Calculated properties

Al1 F5 Ni1 (C2/m) was studied in PBEsol+U, where its conventional cell volume equals 160.6 Å³ and its number of atoms in the cell equals 14.

Co1 Mn7 (Fm$\bar{3}$m) was studied in r2SCAN meta-GGA (remark: not the ground state; doubtful), where its conventional cell volume equals 331.4 Å³ and its number of formula units Z equals 4.

Eu1 H1 O1 (R$\bar{3}$m) was studied in HSE06 hybrid DFT, where its cell volume (hexagonal axes) equals 241.7 Å³ and its number of atoms in the cell equals 18.

Within HSE06 hybrid DFT, Au2 Cu1 In2 Sn1 (R3m) is found to have a volume of the unit cell (hexagonal axes, Z = 3) of 398.7 Å³.

Within DFT (PBE), Cl2 Cs1 Cu1 (Cmcm) is found to have a unit-cell volume (16 atoms) of 456.3 Å³.

Bi1 Na3 S4 (I$\bar{4}$3m) was studied in DFT (PBEsol), where its unit cell volume (16 atoms) equals 364.5 Å³ and its volume per atom equals 22.78 Å³.

Within DFT (PBE), Au1 K1 Sb1 Sn2 (I4mm) is found to have a conventional cell volume of 297.1 Å³ and a number of formula units Z of 2.

Within WC, Al2 Ga2 S7 Sr2 Te1 (Cm) is found to have a cell volume (28 atoms) of 670.9 Å³.

Within BEEF-vdW, Si1 V1 (P2$_1$3) is found to have a cell volume (Z = 4) of 105.8 Å³ and a volume per atom of 13.23 Å³.

Al3 Co1 Zr2 (R$\bar{3}$m) was studied in r2SCAN meta-GGA, where its cell volume (hexagonal axes) equals 300.6 Å³ and its number of formula units Z equals 3.

Within r2SCAN meta-GGA, Au1 Ga2 Mg6 (P$\bar{6}$2m) is found to have a unit cell volume of 176.0 Å³ and a number of atoms in the cell of 9.

Within PET-OMat-S (machine-learned potential), Cd1 Ge1 Mg1 Rh2 (Cm) is found to have a cell volume of 178.3 Å³ and a number of formula units Z of 2.

Al2 As5 Ga3 (I$\bar{4}$m2) was studied in GFN1-xTB (tight binding), where its volume of the conventional unit cell equals 461.3 Å³ and its number of formula units Z equals 2.

Y1 Zn2 (P6/mmm) was studied in DFT-LDA, where its cell volume equals 55.68 Å³ and its number of atoms in the cell equals 3.

Within HSE06 hybrid DFT, C1 In1 Zr3 (Pm$\bar{3}$m) is found to have a unit cell volume (Z = 1) of 94.20 Å³.

Within r2SCAN meta-GGA, Bi1 Cu1 H4 (Cmmm) is found to have a conventional cell volume of 135.4 Å³ and a number of formula units Z of 2.

Within r²SCAN+rVV10, Ag1 Sb2 Sn1 Te5 (P3m1) is found to have a unit cell volume (Z = 1) of 269.0 Å³ and a volume per atom of 29.89 Å³.

Ag6 Cu3 In2 (C2/m) was studied in r²SCAN+rVV10, where its unit cell volume (22 atoms) equals 356.5 Å³.

As1 In8 P3 Pb2 (Pm) was studied in PET-MAD-S 1.6 (machine-learned potential), where its unit-cell volume equals 353.1 Å³, its number of formula units Z equals 1 and its volume per atom equals 25.22 Å³.

Al1 Be4 Sc1 (F$\bar{4}$3m) was studied in r2SCAN meta-GGA, where its cell volume equals 277.4 Å³ and its number of atoms in the cell equals 24.

Al4 As1 P3 (I$\bar{4}$2m) was studied in GFN1-xTB (tight binding), where its unit-cell volume equals 342.9 Å³ and its number of formula units Z equals 2.

Bi1 In1 Nb1 Te5 (P6$_3$mc) was studied in r²SCAN+rVV10, where its volume of the unit cell equals 503.8 Å³, its number of atoms in the cell equals 16 and its volume per atom equals 31.49 Å³.

Within HSE06 hybrid DFT, Br3 Cr1 K1 (Pnma) is found to have a unit cell volume of 605.8 Å³ and a number of formula units Z of 4.

CsKO8BrCl (R3m) was studied in DFT (PBEsol), where its unit cell volume (hexagonal axes) equals 643.0 Å³ and its number of atoms in the cell equals 36.

Within r2SCAN meta-GGA, Ge4 Ni2 Y1 Zr1 (Immm) is found to have a volume of the unit cell of 534.7 Å³ and a number of atoms in the cell of 32.

B2 O9 W2 (R$\bar{3}$c) was studied in r2SCAN meta-GGA, where its unit cell volume (hexagonal axes, 78 atoms) equals 936.0 Å³.

Cr4CN3 (Pm-3m) was studied in SCAN (remark: not the ground state; doubtful), where its cell volume equals 73.11 Å³ and its number of formula units Z equals 1.

Au2 Sn1 Sr2 (Immm) was studied in r²SCAN+rVV10, where its volume of the unit cell (10 atoms) equals 269.1 Å³ and its volume per atom equals 26.91 Å³.

CaRuN (P42/mmc) was studied in HSE06 hybrid DFT, where its unit-cell volume (6 atoms) equals 93.30 Å³.

Within r²SCAN+rVV10, Ni2In-type CaF$_2$ is found to have a unit cell volume (Z = 2) of 70.56 Å³.

Within PBE+D3(BJ), Mo1 Re1 S2 Se2 (R3m) is found to have a unit cell volume (hexagonal axes, 18 atoms) of 329.2 Å³.

Ca6 N1 Zn2 (Fm$\bar{3}$m) was studied in r2SCAN meta-GGA, where its unit cell volume (36 atoms) equals 986.8 Å³ and its volume per atom equals 27.41 Å³.